First-principles data

Within r²SCAN+DMFT at 600 K with a fixed double counting, Co7Ge4 (space group P63/mmc) (double counting: fixed, kelvin: 600) is found to have a percentage of magnetic-ion-derived states at the poorer edge of the DMFT gap E_g, reported as 0 if E_g is zero or set by a wide band of 0.00 %.

Within r²SCAN, PdNa₂H₆ (space group Fm3̄m) (uniaxial strain ε = +2% along [001]) is found to have a minimum optical phonon frequency ω_min at the Γ point (imaginary modes negative) of 136.8 1/cm, a mean clamped-ion dielectric constant of 3.281, a direction-averaged n(0) of 1.811 and an optical birefringence (extraordinary minus ordinary) of -0.002.

Within r²SCAN+rVV10, CaMgTeSe (space group P21/m) is found to have a static dielectric constant for point-charge screening of 14.4.

ilmenite-type SnMgO₃ was studied in DD-r²SCANH with spin-orbit coupling, where its excess of the smallest direct bandgap over the fundamental bandgap at the DD-r2SCANH level equals 0.21 eV.

Within r²SCAN+rVV10, Ag₂TeSe₂ (space group C2/m) is found to have a volume of 24 Å³/atom.

Within r²SCAN+rVV10 with HSE06 band edges, F on Te's site in Rb2YScTe4 (space group P2/m) (site 2m at 0.24 0 0.7, in the growth that favours it most) is found to have a formation energy (E_F = E_g/2) of 0.55 eV.

Within r²SCAN + SOC, SnVLa (space group P4/nmm) is found to have a MAE per unit volume of -0.82 MJ/m³ and a magnetocrystalline energy of -0.42 meV per magnetic atom.

Sn₂ZnSiO₅ (space group P1̄) was studied in r²SCAN+rVV10, where its volume equals 16 Å³/atom.

TiScGe (space group P4/nmm) was studied in LDA, where its DOS within ~0.4 eV of E_F equals 0.914 states/eV per atom.

Within r²SCAN, In₂CuLa (space group I4/mmm) is found to have a number of 5s electrons per indium atom in filled states of 1.2, a centroid of the occupied In 5s PDOS (E_F = 0) of -5.25 eV, a number of 5p electrons per indium atom in filled states of 1.9 and a centroid of the occupied In 5p PDOS (E_F = 0) of -2.28 eV.

Ruddlesden-Popper Ba2SnO4 (space group I4/mmm) (wavelength: 248, thickness: 2000, diameter: 50, bias: 3, gap: HSE06, bands: semilocal) was studied in AMSET (on r²SCAN's bands), where its electron mobility in the photodiode equals 51.4 cm2/V·s and its mobility μ_p of holes in the photodiode material equals 3.7 cm2/V·s.

NiGa2S4 (space group C2/m) (-4.5% biaxial strain in the (001) plane) was studied in r²SCAN+D3(BJ), where its largest single-site spin moment (m_max) equals 1.283 μB.

Ti2VO5 (space group C2/c) was studied in r²SCAN+U, where its square root of the per-axis mean-square displacement (MSD) of Ti at 298 K equals 0.065 Å, its square root of the per-axis mean-square displacement (MSD) of V at 298 K equals 0.062 Å and its square root of the per-axis mean-square displacement (MSD) of O at 298 K equals 0.073 Å.

Within r²SCAN, Ba2SrIn (space group P4/mmm) is found to have a DOS within ~0.4 eV of E_F of 0.985 states/eV per atom.

Be3Al2Si6O18 (space group P6/mcc) (at 600 K) was studied in r²SCAN, where its lattice contribution to the thermal conductivity along a within one grain of size 100 nm equals 4.6 W m-1 K-1, its intragrain lattice thermal conductivity along b for a grain size of 100 nm equals 4.6 W m-1 K-1 and its κ_L ∥ c (within one 100 nm grain) equals 6.2 W m-1 K-1.

Within r²SCAN, MgRb₃Cs₃F₈ (space group R3̄m) is found to have a ΔE_hull of 59 meV/atom, a cohesive energy of 3.91 eV/atom and a density of 3.87 g/cm3.